{"compound": "Ge6S2SeTe3", "space_group": "C2/m", "method": "r²SCAN", "mean bond length between the Ge site and its 6 nearest neighbours [Å]": 2.863}